Within r2SCAN+rVV10, Cs4HgP2 (space group No. 166) is found to have an orientation-averaged dn/dp of 37.99 10⁻³ per GPa, a maximum stress-optic coefficient of 38.8 per TPa, a maximum acousto-optical figure of merit n⁶p²/(ρv³) for longitudinal sound waves of 38.17 10⁻¹⁵ s³/kg and a Brillouin figure (n⁷p²/ρv)_max of 713.3 10⁻⁹ m² s/kg.